Compound; Symmetry; System; Theory; Surface ionization energy [eV]
AlBCu₂Se₄; #82; (110) surface plane, terminated by Se over CuAl, from the bulk band edges; HSE06; 5.82
rhombohedral bismuth selenide; #166; (0001) surface plane; r2SCAN+rVV10; 5.89
AuGeTe₃Tl; #97; (100) surface plane; r2SCAN; 5.36
Ge₂La₃O₁₄SbZn₃; #150; (011̄1) surface plane, terminated by La over 2 O, from the bulk band edges; HSE06; 5.98